DFT results

| compound | symmetry | system | method | remark | result |
|---|---|---|---|---|---|
| rock-salt praseodymium mononitride | - | p-type conduction | r2SCAN+SOC | The undoped crystal's own electrons and holes change the coefficient by 10 μV/K or more up to 10¹⁹ per cm³ at 300 K, up to 10²⁰ at 600 K and up to 10²⁰ at 900 K, and the second set's often at heavier doping and lower temperature too. Those values, of which some even have their sign reversed, hang on the gap, and on giving electrons and holes the same relaxation time. r2SCAN usually makes a gap too narrow. In the DFT code and without spin-orbit coupling, HSE06 gives these bands a gap of 0.54 eV | max. power factor/τ (Seebeck magnitude ≥ 100 μV/K, T = 300 K) 28 ×10¹⁰ W/(m K² s) |
| LiClO4 | Pnma | holes | HSE06+SOC | - | highest power factor normalised by the relaxation time at room temperature 15 ×10¹⁰ W/(m K² s); highest power factor normalised by the relaxation time at 600 K 23 ×10¹⁰ W/(m K² s); highest power factor normalised by the relaxation time at 900 K 24 ×10¹⁰ W/(m K² s) |
| tetragonal Pt5PbSi (platinum lead silicide) | P4/mmm | p-type conduction | r2SCAN+SOC | The undoped crystal's own electrons and holes change the coefficient by 10 μV/K or more up to 10²¹ per cm³ at 300 K, up to 10²¹ at 600 K and up to 10²¹ at 900 K, and the second set's often at heavier doping and lower temperature too. Those values, of which some even have their sign reversed, hang on the overlap, and on giving electrons and holes the same relaxation time. HSE06 gives these bands no gap | highest power factor normalised by the relaxation time at 900 K 0.021 ×10¹⁰ W/(m K² s) |
| monoclinic bismuth(III) phosphate | P2_1/m | p-type conduction | HSE06+SOC | - | highest power factor normalised by the relaxation time at room temperature 10 ×10¹⁰ W/(m K² s); highest power factor normalised by the relaxation time at 600 K 35 ×10¹⁰ W/(m K² s); highest power factor normalised by the relaxation time at 900 K 64 ×10¹⁰ W/(m K² s) |
| monoclinic NaInSi2O6 | C2/c | p-type conduction | HSE06+SOC | - | highest power factor normalised by the relaxation time at room temperature 11 ×10¹⁰ W/(m K² s); highest power factor normalised by the relaxation time at 600 K 17 ×10¹⁰ W/(m K² s); highest power factor normalised by the relaxation time at 900 K 19 ×10¹⁰ W/(m K² s) |
| Sr2InTaO6 | C2/m | holes | r2SCAN+SOC | - | highest power factor normalised by the relaxation time at room temperature 28 ×10¹⁰ W/(m K² s); highest power factor normalised by the relaxation time at 600 K 37 ×10¹⁰ W/(m K² s); highest power factor normalised by the relaxation time at 900 K 41 ×10¹⁰ W/(m K² s) |
| orthorhombic Ag2GeS3 | Cmc2_1 | electrons as charge carriers | r2SCAN+SOC | - | highest power factor normalised by the relaxation time at room temperature 1.7 ×10¹⁰ W/(m K² s); highest power factor normalised by the relaxation time at 600 K 4.5 ×10¹⁰ W/(m K² s); highest power factor normalised by the relaxation time at 900 K 7.7 ×10¹⁰ W/(m K² s) |
| Ag2HgSiTeS3 | Cm | holes | HSE06+SOC | - | highest power factor normalised by the relaxation time at room temperature 10 ×10¹⁰ W/(m K² s); highest power factor normalised by the relaxation time at 600 K 26 ×10¹⁰ W/(m K² s); highest power factor normalised by the relaxation time at 900 K 38 ×10¹⁰ W/(m K² s) |
| rhombohedral NaNbN2 (sodium niobium nitride) | R-3m | p-type conduction | r2SCAN+SOC | - | max. power factor/τ (Seebeck magnitude ≥ 100 μV/K, T = 300 K) 17 ×10¹⁰ W/(m K² s) |
| monoclinic PtGe2Te2Se2 | C2/m | p-type conduction | HSE06+SOC | - | highest power factor normalised by the relaxation time at room temperature 13 ×10¹⁰ W/(m K² s); highest power factor normalised by the relaxation time at 600 K 29 ×10¹⁰ W/(m K² s); highest power factor normalised by the relaxation time at 900 K 44 ×10¹⁰ W/(m K² s) |
| tetragonal Ba2InO3F | P4/nmm | electrons as charge carriers | HSE06+SOC | - | max. power factor/τ (Seebeck magnitude ≥ 100 μV/K, T = 600 K) 7.9 ×10¹⁰ W/(m K² s) |
| monoclinic zirconium(IV) chloride | P2/c | p-type conduction | HSE06+SOC | - | highest power factor normalised by the relaxation time at room temperature 15 ×10¹⁰ W/(m K² s); highest power factor normalised by the relaxation time at 600 K 22 ×10¹⁰ W/(m K² s); highest power factor normalised by the relaxation time at 900 K 24 ×10¹⁰ W/(m K² s) |
| tetragonal Ag2SiP2 | I-42d | p-type conduction | r2SCAN+SOC | The undoped crystal's own electrons and holes change the coefficient by 10 μV/K or more up to 10¹⁸ per cm³ at 600 K and up to 10¹⁹ at 900 K, and the second set's often at heavier doping and lower temperature too. Those values, of which some even have their sign reversed, hang on the gap, and on giving electrons and holes the same relaxation time. r2SCAN usually makes a gap too narrow. HSE06 gives these bands a gap of 0.62 eV | max. power factor/τ (Seebeck magnitude ≥ 100 μV/K, T = 300 K) 2.2 ×10¹⁰ W/(m K² s); max. power factor/τ (Seebeck magnitude ≥ 100 μV/K, T = 600 K) 7.2 ×10¹⁰ W/(m K² s) |
| Al4Sb3As | P-43m | electrons | r2SCAN+SOC | - | highest power factor normalised by the relaxation time at room temperature 7.7 ×10¹⁰ W/(m K² s); highest power factor normalised by the relaxation time at 600 K 32 ×10¹⁰ W/(m K² s); highest power factor normalised by the relaxation time at 900 K 69 ×10¹⁰ W/(m K² s) |
| normal spinel magnesium gallate | - | electrons as charge carriers | r2SCAN+SOC | - | highest power factor normalised by the relaxation time at room temperature 2.3 ×10¹⁰ W/(m K² s); highest power factor normalised by the relaxation time at 600 K 6.4 ×10¹⁰ W/(m K² s); highest power factor normalised by the relaxation time at 900 K 12 ×10¹⁰ W/(m K² s) |
| tetragonal Ag2ZnSiTe4 | I-42m | p-type conduction | r2SCAN+SOC | The undoped crystal's own electrons and holes change the coefficient by 10 μV/K or more up to 10¹⁸ per cm³ at 600 K and up to 10¹⁹ at 900 K, and the second set's often at heavier doping and lower temperature too. Those values, of which some even have their sign reversed, hang on the gap, and on giving electrons and holes the same relaxation time. r2SCAN usually makes a gap too narrow. HSE06 gives these bands a gap of 0.75 eV | max. power factor/τ (Seebeck magnitude ≥ 100 μV/K, T = 300 K) 5.2 ×10¹⁰ W/(m K² s); max. power factor/τ (Seebeck magnitude ≥ 100 μV/K, T = 600 K) 29 ×10¹⁰ W/(m K² s) |